Simulation summary

compound & symmetry & case & method & remark & result \\
\hline
AgBSe2 & C2/c & - & r2SCAN+rVV10 & - & mean electron mass 0.63 m_e \\
caesium silver bismuth chloride double perovskite & Fm-3m & - & r2SCAN+rVV10 and r2SCAN & - & electron Frohlich coupling 2.59; electron polaron binding 57 meV; electron polaron mass 0.65 m_e; hole Frohlich coupling 2.90; hole polaron binding 64 meV; hole polaron mass 0.88 m_e \\
VZrHfS$_{6}$ & Cm & collinear AFM, moments changing sign from one (010) plane to the next & r2SCAN+D3(BJ) & - & largest spin moment on one atom 1.080 μB; energy relative to the ferromagnetic start 2.08 meV per V atom \\
HfCu2 & Imma & - & r2SCAN meta-GGA & - & bulk modulus 141 GPa \\
RhCo$_{4}$Fe$_{3}$ & P4/mmm & - & r2SCAN meta-GGA & - & calculated band gap 0.0 eV \\
Pd$_{6}$AgYO$_{8}$ & Pm-3 & - & HSE06 hybrid DFT & - & calculated band gap 0.5 eV \\
Al$_{2}$Te$_{5}$ & C2/m & sheet, 3-layer stack & r2SCAN+D3(BJ) & - & surface electron affinity 3.7 eV \\
GaGd$_{3}$O & Pm-3m & -3.6% [001] uniaxial strain & PBEsol+U & not the ground state & volume 21 Å³/atom \\
DyIr2Si2 & #139 & - & r2SCAN meta-GGA & - & mean Bader basin volume (Dy) 15.4 Å³; mean Bader basin volume (Ir) 21.3 Å³; mean Bader basin volume (Si) 11.8 Å³ \\
SnTi$_{2}$CaO$_{6}$ & Amm2 & - & HSE06 hybrid DFT & - & calculated least direct gap 2.87 eV; calculated band gap with spin-orbit coupling 2.87 eV; calculated least direct gap with spin-orbit coupling 2.87 eV \\
IrP$_{2}$O$_{7}$ & P-1 & - & r2SCAN meta-GGA & - & electron density of states mass 12 m_e; effective density of conduction states at 300 K 1e+21 per cm³; distance to the next conduction band of its spin 0.00 eV; hole mass 11 m_e; hole density of states mass 9.0 m_e; effective density of valence states at 300 K 6.8e+20 per cm³ \\
InBa$_{3}$Sb$_{3}$ & Cmce & - & r2SCAN+rVV10 & - & mean Bader basin volume (Ba) 31.4 Å³; mean Bader basin volume (In) 23.5 Å³; mean Bader basin volume (Sb) 54.3 Å³ \\